DFT results

Crystal, Symmetry, System, Functional, Remark, Si K-edge energy at the first inflection point (full core hole) [eV], Si K-edge first-peak energy with a full core hole [eV], Position of the most intense feature in the silicon K-edge spectrum calculated with a full 1s hole [eV]
Co₂SiZn, #123, "element: Si, hole: whole", "r2SCAN, with a whole hole", may be 1 to 2 eV off in a magnet with no gap, 1840.2, 1844.7, 1844.7